DFT results

HfTaNb (Imma)
functional: PBEsol+DMFT
max. long-lived d moment (PM state): 0.147 Bohr magnetons
largest instantaneous d-shell moment m$_{inst}$: 1.736 Bohr magnetons
quasiparticle mass enhancement factor m*/m$_b$: 1.033

cubic VNi$_2$Al (Fm$\bar{3}$m)
functional: PBEsol+DMFT
max. long-lived d moment (PM state): 0.483 Bohr magnetons
largest instantaneous d-shell moment m$_{inst}$: 1.952 Bohr magnetons
quasiparticle mass enhancement factor m*/m$_b$: 1.465

NbW3C4 (Fmm2)
functional: PBEsol+DMFT
max. long-lived d moment (PM state): 0.043 Bohr magnetons
largest instantaneous d-shell moment m$_{inst}$: 1.653 Bohr magnetons
quasiparticle mass enhancement factor m*/m$_b$: 1.014

cubic Rb$_2$AgNiF$_6$ (Fm$\bar{3}$m)
functional: PBEsol+DMFT
max. long-lived d moment (PM state): 1.780 Bohr magnetons
largest instantaneous d-shell moment m$_{inst}$: 1.871 Bohr magnetons

Na2Rh (Fm-3m), at 1 GPa
functional: PBEsol+DMFT
max. long-lived d moment (PM state): 0.846 Bohr magnetons
largest instantaneous d-shell moment m$_{inst}$: 1.029 Bohr magnetons

rhombohedral ZnMn$_4$S$_2$Te$_3$ (R3m), on the lattice of ZnCd4S2Te3
functional: PBEsol+DMFT
max. long-lived d moment (PM state): 4.862 Bohr magnetons
largest instantaneous d-shell moment m$_{inst}$: 4.876 Bohr magnetons

Co2Pt2Cu3 (C2/m), -0.75% biaxial strain in the (001) plane
functional: PBEsol+DMFT
max. long-lived d moment (PM state): 1.265 Bohr magnetons
largest instantaneous d-shell moment m$_{inst}$: 1.742 Bohr magnetons
quasiparticle mass enhancement factor m*/m$_b$: 3.206

orthorhombic AgMnTiS$_4$ (Imma)
functional: PBEsol+DMFT
max. long-lived d moment (PM state): 3.836 Bohr magnetons
largest instantaneous d-shell moment m$_{inst}$: 3.968 Bohr magnetons